Lu5Ge3O [I4/mcm]; DFT (r2SCAN); net moment 0.1 μB/atom
La₃Au₃Bi₄ [I4̄3d]; hybrid DFT (HSE06); net moment 0.0 μB/atom
CsMo4O4(P3O10)(P2O7)2 [P-1]; r²SCAN+U; net moment 0.0 μB/atom
C₂CuN₂Se₂ [C2/m]; r²SCAN+D4; net moment 0.1 μB/atom
Ag₂FeCuP₂O₈ [P4̄], +3% uniaxial strain along [001]; optPBE-vdW; net moment 0.3 μB/atom
RbAgScBr₆ [P312]; r²SCAN+rVV10; net moment 0.1 μB/atom
(112̄0)-oriented CsCeS₂ surface [R3̄m], 4.2 Å film; DFT-PBEsol; net moment 0.2 μB/atom
CoIrPd [I4mm]; DFT (r2SCAN); net moment 1.1 μB/atom